Calculated properties

r²SCAN+rVV10 gives Au1 Ba1 Te2 (I-42d, no. 122) an EFG asymmetry parameter η at the Ba site of 0.00, a modulus of the barium nuclear quadrupole coupling e²Qq/h of 1.74 MHz, a highest NQR transition frequency for Ba of 0.872 MHz, a principal EFG component V_zz at the Te site of 35.8 ×10²¹ V/m² and an EFG asymmetry parameter η at the Te site of 0.50.
DFT-r2SCAN gives Hf1 Ir6 Ti1 (P4/mmm, no. 123) an EFG asymmetry parameter η at the Hf site of 0.00 and a principal EFG component V_zz at the Ti site of -0.01 ×10²¹ V/m².